Computed values

CaCoIrGe₂ (space group I-4m2) | DFT (r2SCAN) | bulk modulus of elasticity 106 GPa
LaSeF (space group P63/mmc) | DFT (r2SCAN) | bulk modulus of elasticity 82.8 GPa
BaHfSi₂O₇ (space group C2) | DFT (r2SCAN) | bulk modulus of elasticity 131 GPa
La₂Ag₂Al (space group C2/m) | DFT (r2SCAN) | bulk modulus of elasticity 53.8 GPa
C₆H₈CdClO₃P (space group C2/c) | r²SCAN+rVV10 | bulk modulus of elasticity 24.7 GPa